{"formula": "Cs1 Se3", "sg": "P1̄", "xc": "PBEsol", "cell volume V [Å³]": 541.5, "number of atoms in the cell": 16}
{"formula": "Br1 Cs1 F1 I1", "sg": "P4mm", "xc": "r²SCAN+rVV10", "cell volume V (Z = 1) [Å³]": 139.6}
{"formula": "Be2 Ca1 P2", "sg": "P3̄m1", "xc": "LAK", "cell volume V (5 atoms) [Å³]": 80.70, "volume per atom [Å³]": 16.14}
{"formula": "N10 Sc5 Zr4", "sg": "C2/m", "xc": "r²SCAN+rVV10", "cell volume V (38 atoms) [Å³]": 459.0}